According to r2SCAN+rVV10, Bi$_{6}$ZnBa$_{2}$ (C2/m) has a lightness (L*) of 84, a CIELAB a* of 0.00, a CIELAB yellow-blue coordinate b* of 4 and a C* of 4. According to r2SCAN, Be$_{12}$Pd (I4/mmm) has a lightness (L*) of 72, a CIELAB a* of 7, a CIELAB yellow-blue coordinate b* of -4 and a C* of 8. According to r2SCAN, Ir$_{2}$RhSc$_{4}$ (R-3m) has a lightness (L*) of 78, a CIELAB a* of 2, a CIELAB yellow-blue coordinate b* of 14 and a C* of 15. According to r2SCAN, Hf$_{2}$CaN$_{3}$ (Immm) has a lightness (L*) of 53, a CIELAB a* of 5, a CIELAB yellow-blue coordinate b* of -4 and a C* of 6. At the r2SCAN level, Sn$_{2}$AlMg$_{3}$ (Cmmm) shows a lightness (L*) of 90, a CIELAB a* of 0.00, a CIELAB yellow-blue coordinate b* of 1 and a C* of 1. At the r2SCAN level, La4C2N5 (C2/m) shows a lightness (L*) of 56, a CIELAB a* of 6, a CIELAB yellow-blue coordinate b* of -2 and a C* of 6. At the r2SCAN level, silver subfluoride (Ag$_{2}$F) (P-3m1) shows a lightness (L*) of 62, a CIELAB a* of 42, a CIELAB yellow-blue coordinate b* of 20 and a C* of 47. At the r2SCAN level, Zn$_{6}$MgSc$_{5}$ (Immm) shows a lightness (L*) of 75, a CIELAB a* of -1, a CIELAB yellow-blue coordinate b* of 2 and a C* of 2. According to r2SCAN, Rh$_{7}$Sr$_{3}$Si$_{2}$ (R-3m) has a lightness (L*) of 82, a CIELAB a* of 1, a CIELAB yellow-blue coordinate b* of 9 and a C* of 9. According to r2SCAN, Cr2Ni3Rh3 (Pmmm) has a lightness (L*) of 87, a CIELAB a* of -1, a CIELAB yellow-blue coordinate b* of -1 and a C* of 2. According to r2SCAN, Ni$_{8}$Y$_{3}$La (R3m) has a lightness (L*) of 81, a CIELAB a* of -2, a CIELAB yellow-blue coordinate b* of 3 and a C* of 4. According to r2SCAN, Co$_{4}$TiZr (F-43m) has a lightness (L*) of 80, a CIELAB a* of 2, a CIELAB yellow-blue coordinate b* of -1 and a C* of 3. According to r2SCAN, Cu$_{4}$IrSc$_{5}$ (P4/mmm) has a lightness (L*) of 69, a CIELAB a* of 5, a CIELAB yellow-blue coordinate b* of 11 and a C* of 13. At the r2SCAN level, In$_{5}$ZnMg$_{8}$ (I-4) shows a lightness (L*) of 94, a CIELAB a* of 0.00, a CIELAB yellow-blue coordinate b* of 0.00 and a C* of 0.00. At the r2SCAN+rVV10 level, AcS (Fm-3m) shows a lightness (L*) of 86, a CIELAB a* of -6, a CIELAB yellow-blue coordinate b* of 48 and a C* of 48. According to r2SCAN, Ga$_{4}$Mg$_{3}$ (Immm) has a lightness (L*) of 93, a CIELAB a* of -2, a CIELAB yellow-blue coordinate b* of -1 and a C* of 2.